| Crystal | Space group | Functional | Result |
|---|---|---|---|
| RbAgTe | P63/mmc | PBEsol | bulk modulus 27 GPa |
| CaPt3P | I4mm, tetragonal | r2SCAN | mean Bader charge (Ca) 1.45 e; mean Bader charge (Pt) -0.54 e; mean Bader charge (P) 0.18 e |
| ZrHfGeS6 | P3m1, trigonal | rVV10 | energy of formation -1.2 eV per atom |
| CdAsP | I212121, orthorhombic | r2SCAN | electron density of states mass 0.38 m_e; effective density of conduction states at 300 K 6e+18 per cm³; distance to the next conduction band 2.15 eV; hole mass 0.57 m_e; hole density of states mass 1.0 m_e; effective density of valence states at 300 K 2.6e+19 per cm³ |